BeAl2C2 (space group P1) | PBEsol | unit cell volume (40 atoms): 401.6 Å³ | volume per atom: 10.04 Å³
Sb2 Ta1 Zn1 (space group R3m) | PBE | unit-cell volume (hexagonal axes): 364.0 Å³ | number of formula units Z: 3
copper (Cu) (space group Fm-3m) | LDA | conventional cell volume: 43.44 Å³ | number of atoms in the cell: 4
Sn1 Te1 Zr1 (space group P4/nmm) | r²SCAN+rVV10 | conventional cell volume: 145.5 Å³ | number of atoms in the cell: 6
Nb2 W1 (space group I4/mmm) | PBEsol | cell volume (6 atoms): 100.8 Å³ | volume per atom: 16.80 Å³
lutetium pyrosilicate (Lu2Si2O7) (space group P4_32_12) | r2SCAN | unit cell volume (44 atoms): 513.5 Å³ | volume per atom: 11.67 Å³
Ga1 O6 Ru1 Sr2 (space group C2/m) | r2SCAN | cell volume V: 237.4 Å³ | number of atoms in the cell: 20
Mo2 Nb1 Ta2 W1 (space group Cmmm) | HSE06 | cell volume V: 198.8 Å³ | number of formula units Z: 2
Bi1 Na1 Se2 (space group R-3m) | revPBE+D3(BJ) | unit cell volume (hexagonal axes): 308.6 Å³ | number of atoms in the cell: 12 | volume per atom: 25.72 Å³
Ir8 S9 Te3 (space group P1) | PBEsol | unit-cell volume: 344.9 Å³ | number of formula units Z: 1
Ac1 Ag1 Cd1 Se3 (space group Cmcm) | r2SCAN | conventional cell volume: 629.8 Å³ | number of atoms in the cell: 24
Sr2BeAs2 (space group Cmc21) | vdW-DF3-opt1 | cell volume V: 515.8 Å³ | number of atoms in the cell: 20
TiGeO4 (space group I-4) | HSE06 | conventional cell volume: 255.7 Å³ | number of atoms in the cell: 12
Al1 Ga7 Sb8 (space group R3m) | PBEsol | unit-cell volume (hexagonal axes): 1374 Å³ | number of formula units Z: 3 | volume per atom: 28.62 Å³
Ge4 La5 Y1 (space group C2/m) | r2SCAN | conventional cell volume: 2864 Å³ | number of formula units Z: 10 | volume per atom: 28.64 Å³
Al1 Cu1 Ni1 (space group P3m1) | r2SCAN | unit cell volume: 36.28 Å³ | number of atoms in the cell: 3 | volume per atom: 12.09 Å³
Ba4PdP (space group P2/m) | r²SCAN+rVV10 | volume of the unit cell (Z = 1): 287.9 Å³ | volume per atom: 47.98 Å³
Ag2 K1 Rb1 Te2 (space group P-3m1) | r2SCAN | unit cell volume: 198.8 Å³ | number of atoms in the cell: 6
Al9 Co4 Ni2 (space group R3) | EAM (force field) | unit cell volume (hexagonal axes, Z = 3): 700.3 Å³ | volume per atom: 15.56 Å³
lead scandium niobate (Pb2ScNbO6) (space group Pmm2) | rev-vdW-DF2 | volume of the conventional unit cell: 138.7 Å³ | number of formula units Z: 1 | volume per atom: 13.87 Å³
Ag4 Ge2 Sr1 (space group Cmmm) | r2SCAN | conventional cell volume: 285.2 Å³ | number of atoms in the cell: 14
Al3 Ir1 (space group C2/m) | PBE | unit cell volume: 118.1 Å³ | number of formula units Z: 2
Ni3S4 (space group Fd-3m) | HSE06+D3 (remark: D3 may have made this false) | cell volume V (Z = 8): 865.8 Å³
WTiMo2Te8 (space group Pmm2) | rVV10 | unit cell volume (12 atoms): 322.6 Å³